Calculated properties

At the PET-MAD-S 1.6 (machine-learned potential) level, LiO3 [Imm2] shows a volume of the conventional unit cell (8 atoms) of 75.00 Å³.

At the r2SCAN level, Cs2 Cu3 Se4 [C2/m] shows a volume of the conventional unit cell (Z = 4) of 959.8 Å³.

At the PBEsol level, Cl1 F1 Sn1 [P4/nmm] shows a volume of the conventional unit cell (6 atoms) of 114.2 Å³.

At the r2SCANh level, Ag1 Br3 [R3̄m] shows a volume of the conventional unit cell (hexagonal axes) of 378.2 Å³, a number of formula units Z of 3 and a volume per atom of 31.51 Å³.

According to r2SCAN+rVV10, AgI [P-3m1] has a volume of the conventional unit cell (Z = 2) of 127.5 Å³.

According to HSE06, Cu1 Ga2 Ni1 Zn4 [P4/mmm] has a volume of the conventional unit cell (8 atoms) of 114.2 Å³ and a volume per atom of 14.27 Å³.

At the PET-MAD-S 1.6 (machine-learned potential) level, Al2 N1 P1 [P3m1] shows a volume of the conventional unit cell (Z = 1) of 59.58 Å³ and a volume per atom of 14.89 Å³.

According to r2SCAN+rVV10, Br1 I1 Sr1 [Pnma] has a volume of the conventional unit cell of 396.4 Å³, a number of formula units Z of 4 and a volume per atom of 33.03 Å³.

At the PBEsol level, Mo3 N2 [R3̄m] shows a volume of the conventional unit cell (hexagonal axes) of 165.1 Å³ and a number of atoms in the cell of 15.

According to r2SCAN, Ba3 C1 S1 [C2/m] has a volume of the conventional unit cell (Z = 16) of 3250 Å³ and a volume per atom of 40.63 Å³.

At the SevenNet-l3i5 (machine-learned potential) level, Hf2 O8 Sn1 Zr1 [Cm] shows a volume of the conventional unit cell (24 atoms) of 344.7 Å³.

According to PBEsol, Cd3 S1 Se1 Te1 [Cc] has a volume of the conventional unit cell (Z = 4) of 689.2 Å³ and a volume per atom of 28.72 Å³.

At the r2SCAN+D3(BJ) level, wurtzite BP shows a volume of the conventional unit cell of 46.12 Å³ and a number of formula units Z of 2.

At the r2SCAN+U level, K1 Mn3 O6 [Cm] shows a volume of the conventional unit cell of 281.8 Å³ and a number of atoms in the cell of 20.

According to r2SCAN, Bi1 Co1 Pb7 Pd8 Zr8 [R3m] has a volume of the conventional unit cell (hexagonal axes, 75 atoms) of 1623 Å³ and a volume per atom of 21.64 Å³.

At the r2SCAN+D4 level, C6H8BN3 [Cc] shows a volume of the conventional unit cell (72 atoms) of 663.1 Å³.